formula  space group  system  functional  ΔE vs. the undeformed cell [meV per atom]  stress along the uniaxial loading direction (positive for tension) [GPa]
TiSiC2  R3m  +1% uniaxial strain along [1-100]  PET-OMat-S (machine-learned potential)  0.843  2.478
rock-salt BaTe  Fm-3m  -0.75% uniaxial strain along [110]  MACE-MPA-0 (machine-learned potential)  0.312  -0.299